Computed values

crystal  space group  theory  remark  result
fluorite-type silicon dioxide  Fm$\bar{3}$m, no. 225  MACE-MPA-0+D3(BJ) (machine-learned potential)  -  unit cell volume 94.10 Å³; number of atoms in the cell 12; volume per atom 7.842 Å³
orthorhombic Pd-Au-Cu-In compound PdAuCuIn  Pmmm, no. 47  PET-OMat-S (machine-learned potential)  -  unit-cell volume 65.92 Å³; number of formula units Z 1
monoclinic C$_3$Ge$_4$Si$_4$Sn  Cm, no. 8  MACE-MPA-0 (machine-learned potential)  doubtful: it relaxed to a cell whose proportions differ from the given one's by over 8%  cell volume V 399.5 Å³; number of formula units Z 2
Li2Pd2H5  P4/mmm  PBEsol  -  volume of the unit cell 75.42 Å³; number of atoms in the cell 9